Simulation summary

CrRu₃ [P6₃/mmc]
functional: r2SCAN+rVV10
unit cell volume: 207.4 Å³
number of atoms in the cell: 16
volume per atom: 12.96 Å³